formula & space group & case & method & result \\
\hline
Sr$_2$LaSiCl$_3$ & P4/mmm, tetragonal & - & DFT (r2SCAN) & bulk modulus B$_0$ 37 GPa \\
wurtzite germanium carbide & - & at 1.5 GPa & WC & m$_h$* (harmonic average over directions) 0.458 m_0 \\
NaPaN$_2$ & R-3m, rhombohedral & - & r2SCAN+rVV10 & crystal density 7.63 g/cm3; energy relative to competing phases -117 meV per atom; E$_{coh}$ 5.86 eV per atom \\
cadmium gallium oxide spinel & - & ε$_{biax}$ = -0.5% in the (001) plane & DFT (PBEsol) & ε(0) 12 \\
ordered Hf$_{0.25}$Zr$_{0.75}$N & P4/mmm, tetragonal & - & DFT (r2SCAN) & c$_{33}$ 561.3 GPa; c$_{44}$ 129.6 GPa; Poisson's ratio ν$_H$ in the Hill approximation 0.250; polycrystalline P-wave velocity 7.381 km/s; transverse wave speed c$_T$ in a polycrystalline solid 4.261 km/s; θ$_D$ from elastic constants 616.1 K \\
SrPdIn & Pnma, orthorhombic & - & r2SCAN, from the optical spectrum & ħω_p (Drude) 3.82 eV \\
PtAg & I4$_1$/amd, tetragonal & - & DFT (r2SCAN) & volume per atom 16 Å³/atom \\
Cu$_2$(AsO$_4$)Cl & P2$_1$/m, monoclinic & - & DFT (r2SCAN) & average binding energy of interstitial Li 3.46 eV per atom; relative volume change on filling with lithium -1.2 %; mean lithium intercalation potential 3.46 V; energy above competing phases after full Li insertion 28 meV per atom; average voltage V$_{ave}$ on Li uptake 3.46 V \\